Calculated properties

Formula	Space group	Case	Functional	193 nm extinction ratio as a wire-grid polarizer [dB]	Transmittance of the wire-grid polariser at a wavelength of 193 nm [%]
silver tetrathiophosphate	Pmn2₁, orthorhombic	gap: G0W0, wavelength: 193, period: 100, width: 30, height: 150	Meep, on r2SCAN+rVV10 with the gap of G₀W₀@r2SCAN	37.7	26
Y₂AlTeSeBr₃Cl₂	C2, monoclinic	-	Meep, on r2SCAN with the gap of HSE06	48.0	27
Zn₂SiS₄	I4̄, tetragonal	gap: G0W0, wavelength: 193, period: 100, width: 30, height: 150	Meep, on r2SCAN with the gap of G₀W₀@r2SCAN	33.2	16
PbSnO3	R3c	-	Meep, on r2SCAN+rVV10 with the gap of HSE06	37.0	16
calcium acetylide	Pa3̄, cubic	-	Meep, on r2SCAN with the gap of HSE06	37.2	23
hexagonal Laves phase ReBe₂	-	gap: HSE06, wavelength: 193, period: 100, width: 30, height: 150	Meep, on r2SCAN	19.3	29
SrLaNiH₅	P2₁/c, monoclinic	-	Meep, on r2SCAN with the gap of HSE06	32.9	29